DFT results

r2SCAN gives Sc2CoGaGe (C2/m) (-3% uniaxial strain along [100]) a longest Co bond length in the first coordination shell of 2.524 Å and a mean transverse strain ε_trans of 0.892 %.
r2SCAN gives Ta3VCo2 (Fmm2) (+1.5% uniaxial strain along [001]) a longest Co bond length in the first coordination shell of 2.593 Å and a mean transverse strain ε_trans of -0.583 %.